According to HSE06 + spin-orbit coupling, GaAs0.625P0.375/GaAs on GaAs0.625P0.375(001) has an electron barrier from the first layer into the second of -0.203 eV, a hole barrier from the first layer into the second of -0.229 eV, a calculated first layer's gap of 1.82 eV and a calculated second layer's gap of 1.39 eV.